Calculated properties

With r²SCAN+rVV10, we obtain for hexagonal La3Y2Sb3 [P63/mcm, No. 193] a density of states at the Fermi energy of 0.74 per eV per atom.